According to r2SCAN+U, a neutral Cr vacancy in CrVMoO7 [P-1] (Cr-rich) has a ΔM$_{net}$ of 2 μ_B.
According to HSE06 with spin–orbit coupling, HgCdS$_2$ [Pmn2$_1$, #31] has an intrinsic Seebeck coefficient at 900 K of -528 uV/K.
At the r2SCAN meta-GGA level, the (101) surface of Ni3Ge [I4/mmm] (ending in half a plane of Ni over Ni and Ge) shows a workfunction of 4.44 eV.
Experimentally, CdTe (F-43m) has a band gap of 1.56 eV (bulk). At the HSE06 hybrid DFT level, B1 cadmium telluride shows a calculated energy gap of 0.00 eV.